DFT results

non-crystalline InGaZnO4, substitutional Si impurity at the Zn site (Si_Zn), ⟨…⟩ over sites by r2SCAN meta-GGA (remark: the same calculation in HSE06 failed its lab check; a learned potential made the glass; only 3 of 6 sites gave a value) => transition level above valence band (+2/0) 2.06 eV
Ba2GeTe2Se2 (space group P21/m), Te on Se's site by r2SCAN+rVV10 with HSE06 band edges => transition level above valence band (+1/0) 0.02 eV, transition level below conduction band (+1/0) 1.54 eV
stannite Cu2CdSnSe4, vacant Cu site (Va_Cu) by HSE06 hybrid DFT => transition level above valence band (0/-1) 0.04 eV, transition level below conduction band (0/-1) 0.57 eV
β-CuSCN (space group P63mc, hexagonal), S interstitial (S_i) by r2SCAN with HSE06 band edges => transition level above valence band (0/-1) 1.61 eV, transition level below conduction band (0/-1) 1.59 eV, transition level above valence band (-1/-2) 2.43 eV, transition level below conduction band (-1/-2) 0.77 eV
SrS3 (space group P-421m), S vacancy, site 4e at 0.18 0.68 0.47 by r2SCAN with HSE06 band edges (remark: further charges may be stable) => transition level above valence band (+1/0) 0.46 eV, transition level below conduction band (+1/0) 2.12 eV, transition level above valence band (0/-1) 2.31 eV, transition level below conduction band (0/-1) 0.28 eV
zinc-blende Si0.5Ge0.5 (space group F-43m, cubic), substitutional P impurity at the Ge site next to a substitutional P impurity at the Ge site (P_Ge–P_Ge), ordered alloy by r2SCAN meta-GGA (remark: P_Ge–P_Ge(0) can rearrange into a lower defect; P_Ge–P_Ge can rearrange into a lower defect) => transition level above valence band (+1/0) 0.83 eV
GeAs2O4 (space group P21/c, monoclinic), As interstitial (As_i) by HSE06 hybrid DFT (remark: further charges may be stable) => transition level above valence band (0/-1) 1.62 eV, transition level below conduction band (0/-1) 2.36 eV, transition level above valence band (-1/-3) 2.83 eV, transition level below conduction band (-1/-3) 1.15 eV
theta-Al2O3, substitutional Mg impurity at the Al site next to a substitutional Hf impurity at the Al site (Mg_Al–Hf_Al) by HSE06 hybrid DFT => transition level above valence band (+1/0) 0.15 eV, transition level below conduction band (+1/0) 6.42 eV, transition level above valence band (0/-1) 6.15 eV, transition level below conduction band (0/-1) 0.42 eV, transition level above valence band (-1/-2) 6.17 eV, transition level below conduction band (-1/-2) 0.40 eV
wurtzite GaN (space group P63mc), interstitial F by HSE06 hybrid DFT => transition level above valence band (+1/-1) 0.68 eV, transition level below conduction band (+1/-1) 2.52 eV
BaMgAsF (space group P4/nmm, tetragonal), substitutional O impurity at the As site (O_As) by HSE06 hybrid DFT => transition level above valence band (+1/0) 2.04 eV, transition level below conduction band (+1/0) 0.16 eV
AlGeP (space group P3m1, trigonal), substitutional Se impurity at the P site (Se_P), 1b site (1/3, 2/3, 0.08) by HSE06 hybrid DFT (remark: further charges may be stable) => transition level above valence band (+1/0) 1.25 eV, transition level below conduction band (+1/0) 0.04 eV
K2LiAlP2 (space group Ibam), Ba on K's site by r2SCAN with HSE06 band edges (remark: further charges may be stable) => transition level above valence band (+1/0) 2.32 eV, transition level below conduction band (+1/0) 0.33 eV
BaCu2GeS4 (space group P3121, trigonal), vacant Cu site (Va_Cu) by HSE06 hybrid DFT => transition level above valence band (0/-1) 0.10 eV, transition level below conduction band (0/-1) 2.29 eV
Mg4TiN4 (space group P-1), interstitial N by HSE06 hybrid DFT (remark: further charges may be stable) => transition level above valence band (0/-1) 1.93 eV, transition level below conduction band (0/-1) 0.85 eV
YAg2GaS4 (space group P1, triclinic), vacant Ga site (Va_Ga), 1a (0.43, 0.55, 0.52) by HSE06 hybrid DFT => transition level above valence band (-1/-3) 0.99 eV, transition level below conduction band (-1/-3) 0.77 eV
celestine (SrSO4), O interstitial (O_i) by HSE06 hybrid DFT => transition level above valence band (+2/+1) 0.57 eV, transition level below conduction band (+2/+1) 7.52 eV, transition level above valence band (+1/0) 1.39 eV, transition level below conduction band (+1/0) 6.70 eV, transition level above valence band (0/-2) 3.72 eV, transition level below conduction band (0/-2) 4.37 eV
monoclinic ZrO2 (space group P21/c), Si on Zr's site next to interstitial O by HSE06 hybrid DFT => transition level above valence band (+1/0) 1.30 eV, transition level below conduction band (+1/0) 3.90 eV, transition level above valence band (0/-2) 2.40 eV, transition level below conduction band (0/-2) 2.81 eV
zinc-blende AlAs (space group F-43m), Si on Al's site next to interstitial H by HSE06 hybrid DFT => transition level above valence band (+2/0) 0.53 eV, transition level below conduction band (+2/0) 1.56 eV
amorphous TeO2, interstitial N, mean over sites by HSE06 hybrid DFT (remark: this method failed its lab check; a learned potential made the glass; often metastable) => transition level above valence band (-1/-2) 2.69 eV, transition level below conduction band (-1/-2) 1.23 eV
Mg6TiO8 (space group Fm-3m), N on O's site, site 24e at 0.23 0 0 by r2SCAN with HSE06 band edges => transition level above valence band (+2/+1) 0.54 eV, transition level below conduction band (+2/+1) 4.93 eV, transition level above valence band (+1/0) 1.27 eV, transition level below conduction band (+1/0) 4.20 eV, transition level above valence band (0/-1) 2.29 eV, transition level below conduction band (0/-1) 3.18 eV
Ag2VO2(AsO4) (space group P-1, triclinic), substitutional Ni impurity at the vanadium site (Ni_V) by HSE06 hybrid DFT => transition level above valence band (-1/-2) 1.59 eV, transition level below conduction band (-1/-2) 1.32 eV, transition level above valence band (-2/-3) 1.65 eV, transition level below conduction band (-2/-3) 1.26 eV
Cu2ZnSnSe3S (space group P1, triclinic), vacant Cu site (Va_Cu), 1a (0.3, 0.76, 0.53) by r2SCAN with HSE06 band edges => transition level above valence band (0/-1) 0.03 eV, transition level below conduction band (0/-1) 0.87 eV
alpha-quartz SiO2 (space group P3221, trigonal), substitutional Hf impurity at the Si site next to a substitutional Al impurity at the Si site (Hf_Si–Al_Si) by PBE0 => transition level above valence band (0/-1) 2.01 eV
SiSe2 (space group P21/c), Si on Se's site, site 4e at 0.16 0.03 0.2 by HSE06 hybrid DFT => transition level above valence band (-1/-2) 2.62 eV, transition level below conduction band (-1/-2) 0.46 eV
non-crystalline ZrSiO4, substitutional Ta impurity at the Zr site (Ta_Zr), ⟨…⟩ over sites by r2SCAN meta-GGA (remark: the same calculation in HSE06 failed its lab check; a learned potential made the glass) => transition level above valence band (+1/0) 3.66 eV, transition level above valence band (0/-1) 4.11 eV
spinel MgSc2Se4, vacant Mg site (Va_Mg) by r2SCAN with HSE06 band edges => transition level above valence band (+2/-2) 0.40 eV, transition level below conduction band (+2/-2) 1.63 eV
1T-ZrS2, S interstitial (S_i) by DD-RSH-CAM => transition level above valence band (+2/0) 0.58 eV, transition level below conduction band (+2/0) 1.27 eV, transition level above valence band (0/-2) 1.84 eV, transition level below conduction band (0/-2) 0.00 eV
HgCd2S3 (space group Cmc21, orthorhombic), S interstitial (S_i) by HSE06 hybrid DFT (remark: further charges may be stable) => transition level above valence band (+2/0) 0.58 eV, transition level below conduction band (+2/0) 1.03 eV
CdPdF6 (space group R-3, rhombohedral), substitutional Ag impurity at the Cd site (Ag_Cd) by HSE06 hybrid DFT => transition level above valence band (+1/0) 0.70 eV, transition level below conduction band (+1/0) 3.38 eV, transition level above valence band (0/-1) 2.85 eV, transition level below conduction band (0/-1) 1.24 eV
Ag6SiO4(SeO4) (space group I41/amd, tetragonal), substitutional B impurity at the Si site (B_Si) by HSE06 hybrid DFT => transition level above valence band (0/-1) 0.54 eV, transition level below conduction band (0/-1) 0.27 eV
WO3 (space group P21/c), interstitial Zn by r2SCAN with HSE06 band edges (remark: further charges may be stable) => transition level above valence band (+2/+1) 3.02 eV, transition level below conduction band (+2/+1) 0.07 eV, transition level below conduction band (+1/0) 0.02 eV
Cs3Y(PO4)2 (space group P21, monoclinic), substitutional Mg impurity at the Y site (Mg_Y), 2a (0.34, 0.79, 0.34) by r2SCAN with HSE06 band edges (remark: further charges may be stable) => transition level above valence band (0/-1) 1.86 eV, transition level below conduction band (0/-1) 4.39 eV